Calculated properties

According to GGA-PBE, pyrite-type ruthenium diselenide has a unit cell volume of 215.7 Å³ and a number of formula units Z of 4.
According to DFT-LDA, ScInN2 (space group P-4m2) has a unit cell volume of 58.08 Å³ and a number of formula units Z of 1.
According to r2SCAN+rVV10, α-lead(II) oxide (space group P4/nmm, no. 129) has a unit cell volume (Z = 2) of 79.47 Å³.
At the PET-OMAD-S (machine-learned potential) level, BiTl (space group R-3m, no. 166) shows a unit cell volume (hexagonal axes, Z = 3) of 179.2 Å³.
At the r²SCAN level, Rb4HgF7 (space group C2/m) shows a unit cell volume of 494.4 Å³ and a number of formula units Z of 2.
According to HSE, Cs2ScAgF6 (space group Fm-3m) has a unit cell volume of 746.3 Å³ and a number of atoms in the cell of 40.
According to vdW-DF, PtS8Sn3 (space group R-3m, no. 166) has a unit cell volume (hexagonal axes) of 905.9 Å³ and a number of formula units Z of 3.
At the PET-OMat-S (machine-learned potential) level, InGaNAs (space group Pmm2) shows a unit cell volume of 77.86 Å³ and a number of formula units Z of 1.
According to r²SCAN, NaScBr4 (space group C2/c) has a unit cell volume of 777.8 Å³ and a number of formula units Z of 4.
At the PET-OMAD-S (machine-learned potential) level, matlockite-type BrFSr (space group P4/nmm, no. 129) shows a unit cell volume (6 atoms) of 127.4 Å³ and a volume per atom of 21.23 Å³.
According to r²SCAN, Ni9InSb2 (space group P-3m1) has a unit cell volume of 150.4 Å³, a number of atoms in the cell of 12 and a volume per atom of 12.53 Å³.
According to r²SCAN, RbVO2(IO3)2 (space group P-1) has a unit cell volume of 394.1 Å³ and a number of atoms in the cell of 24.